Simulation summary

Within r2SCAN+rVV10, chalcopyrite MgP2Sn is found to have a cell volume V (16 atoms) of 396.2 Å³.
rhombohedral AlNb2ScTe6 in No. 166 was studied in r2SCAN+rVV10, where its conventional cell volume (hexagonal axes) equals 3358 Å³, its number of formula units Z equals 12 and its volume per atom equals 27.98 Å³.
Within PBE+U, triclinic CrCu2O8P2 in No. 2 is found to have a unit-cell volume of 159.5 Å³ and a number of formula units Z of 1.
Within PET-MAD-S 1.6 (machine-learned potential), CsICl6 in R-3 is found to have a unit cell volume (hexagonal axes, 24 atoms) of 770.7 Å³.
cubic Fe6NiPt in No. 225 was studied in EAM (force field), where its unit cell volume equals 373.0 Å³, its number of atoms in the cell equals 32 and its volume per atom equals 11.66 Å³.
tetragonal Al4Ge3Mn4Si in No. 107 was studied in PET-OMat-S (machine-learned potential), where its unit-cell volume equals 350.4 Å³ and its number of formula units Z equals 2.
Within r2SCAN meta-GGA, Ca2Cu4AuAs3 in P-4m2 is found to have a volume of the conventional unit cell of 176.8 Å³ and a number of atoms in the cell of 10.
VTiSiC3 in P3m1 was studied in r2SCAN meta-GGA, where its conventional cell volume equals 69.49 Å³, its number of atoms in the cell equals 6 and its volume per atom equals 11.58 Å³.
Within DFT (PBEsol), monoclinic Fe4Ta4Ti3V in No. 10 is found to have a unit cell volume of 169.5 Å³ and a number of atoms in the cell of 12.
YAg2ScO4 in Pbcm was studied in r2SCAN meta-GGA, where its unit cell volume equals 966.4 Å³ and its number of formula units Z equals 8.
hexagonal As4Gd5Ni9P3 in No. 174 was studied in PBE+U, where its cell volume (21 atoms) equals 335.2 Å³.
rhombohedral BiCsI6InRb in No. 146 was studied in r2SCAN0, where its unit cell volume (hexagonal axes, 30 atoms) equals 1472 Å³.
hexagonal cobalt metal in No. 194 was studied in r2SCAN meta-GGA, where its unit cell volume equals 108.1 Å³ and its number of atoms in the cell equals 10.
Within PET-OMat-S (machine-learned potential), hexagonal praseodymium in No. 194 is found to have a cell volume V (2 atoms) of 73.64 Å³ and a volume per atom of 36.82 Å³.
Within DFT (PBEsol), cubic C3NNb4 in No. 221 is found to have a unit cell volume of 86.94 Å³ and a number of atoms in the cell of 8.
Na2AgInI6 in R3 was studied in r2SCAN+rVV10, where its conventional cell volume (hexagonal axes) equals 1088 Å³ and its number of formula units Z equals 3.
baddeleyite-type hafnium(IV) oxide was studied in PET-OMAD-S (machine-learned potential), where its volume of the unit cell (12 atoms) equals 135.9 Å³.
trigonal barium zinc oxide in No. 152 was studied in DFT (PBE), where its volume of the unit cell (Z = 3) equals 208.8 Å³.
tetragonal Cu6MnTa in No. 123 was studied in rVV10, where its volume of the unit cell equals 107.1 Å³ and its number of formula units Z equals 1.
rhombohedral ordered ZnS0.5Te0.5 in No. 160 was studied in PET-MAD-S 1.6 (machine-learned potential), where its unit cell volume (hexagonal axes) equals 574.4 Å³, its number of atoms in the cell equals 24 and its volume per atom equals 23.93 Å³.
Within r2SCAN+rVV10, KLaTc2O6 in R-3 is found to have a unit cell volume (hexagonal axes, Z = 6) of 738.6 Å³.
Within DFT (PBEsol), orthorhombic BrCl3Fr3K in No. 38 is found to have a cell volume of 666.7 Å³ and a number of formula units Z of 2.
Within PBE+D2, trigonal niobium(IV) sulfide in No. 164 is found to have a unit cell volume of 58.43 Å³, a number of atoms in the cell of 3 and a volume per atom of 19.48 Å³.
orthorhombic CuRhTa4 in No. 65 was studied in DFT (PBEsol), where its volume of the conventional unit cell equals 194.3 Å³ and its number of formula units Z equals 2.
Ca3ZnO4 in Pm-3m was studied in PET-OMAD-S (machine-learned potential), where its cell volume V (8 atoms) equals 101.1 Å³ and its volume per atom equals 12.64 Å³.
Within r2SCAN meta-GGA, monoclinic Be2BrF3 in No. 5 is found to have a unit cell volume of 192.4 Å³ and a number of formula units Z of 2.
Within r2SCAN+rVV10, triclinic CuRbTe3 in No. 2 is found to have a unit cell volume of 324.9 Å³ and a number of formula units Z of 2.
In7GaAs8S32 in I-4 was studied in HSEsol, where its unit-cell volume equals 2414 Å³ and its number of formula units Z equals 2.
orthorhombic Ir2LaTi2 in No. 69 was studied in DFT (PBEsol), where its unit cell volume (Z = 4) equals 390.4 Å³.
Within r2SCAN meta-GGA, Cs2CdSnCl6 in Fm-3m is found to have a unit-cell volume of 1268 Å³ and a number of atoms in the cell of 40.
orthorhombic RhSn4Sr in No. 63 was studied in r2SCAN+rVV10, where its volume of the unit cell equals 590.2 Å³, its number of atoms in the cell equals 24 and its volume per atom equals 24.59 Å³.
Within DFT (PBE), orthorhombic CIn2O in No. 74 is found to have a volume of the unit cell (32 atoms) of 443.6 Å³.